With HSE06 hybrid DFT, we obtain for elpasolite Rb2NaScF6 a calculated smallest direct band-gap energy E_g,dir of 9.53 eV.
With HSE06 hybrid DFT, we obtain for ThSnCl6 (thorium tin chloride) [P-6, #174] a calculated smallest direct band-gap energy E_g,dir of 4.33 eV.